Computed values

1. RuCo<sub>2</sub>Pt<sub>5</sub>Ni<sub>2</sub> (P2/m, no. 10): SevenNet-0 (machine-learned potential) conventional cell volume 137.2 Å³, number of atoms in the cell 10
2. Hf5MnRh4 (P4/mmm): PET-OMat-S (machine-learned potential) conventional cell volume (10 atoms) 170.2 Å³
3. Cs<sub>2</sub>CeO<sub>3</sub> (Cmc2<sub>1</sub>, no. 36): r2SCAN meta-GGA conventional cell volume 577.4 Å³, number of formula units Z 4
4. HfCuNiAl (F-43m): MS-PBEl conventional cell volume (16 atoms) 226.3 Å³, volume per atom 14.14 Å³
5. Mn<sub>16</sub>PbGe (C2/m, no. 12): HSE06 hybrid DFT conventional cell volume (Z = 2) 400.3 Å³
6. Nb3Mo3C4 (P4mm): DFT (PBEsol) conventional cell volume (Z = 1) 120.5 Å³
7. PtCuAl4 (I422): WC conventional cell volume 185.4 Å³, number of formula units Z 2
8. InGaAlAs<sub>3</sub> (P3m1, no. 156): SevenNet-0 (machine-learned potential) conventional cell volume (6 atoms) 153.4 Å³, volume per atom 25.57 Å³
9. LaNiPdSb<sub>2</sub> (P4/nmm, no. 129): r2SCAN meta-GGA conventional cell volume (Z = 2) 217.6 Å³, volume per atom 21.76 Å³
10. La<sub>2</sub>MoO<sub>6</sub> (I4<sub>1</sub>/acd, no. 142): HSE06 hybrid DFT conventional cell volume 1079 Å³, number of formula units Z 8, volume per atom 14.99 Å³
11. Mg<sub>3</sub>MnO<sub>4</sub> (Pmmn, no. 59): r²SCAN+rVV10 conventional cell volume 181.6 Å³, number of atoms in the cell 16
12. Ag<sub>2</sub>NiSn (Pmmn, no. 59): PET-OMat-S (machine-learned potential) conventional cell volume (Z = 2) 136.2 Å³
13. Ti3AlC (Pm-3m): DFT-LDA conventional cell volume 69.22 Å³, number of formula units Z 1
14. Co<sub>3</sub>Pd (P-6m2, no. 187): DFT (PBE) conventional cell volume 48.65 Å³, number of formula units Z 1, volume per atom 12.16 Å³
15. cesium trifluoride (R-3m, no. 166): r2SCAN meta-GGA conventional cell volume (hexagonal axes) 231.1 Å³, number of formula units Z 3
16. CsMoO<sub>3</sub>F (Cm, no. 8): r2SCAN meta-GGA conventional cell volume (Z = 2) 203.8 Å³